First-principles data

DD-r2SCANH run on MgZn2S3 [P3m1], +1% biaxial strain in the (0001) plane, other dimensions held finished: computed energy band gap = 4.07 eV
DFT-r2SCAN run on Ti2MnIr2ZnAl2 [P-4m2] finished: density of states at the Fermi level = 0.31 per eV per atom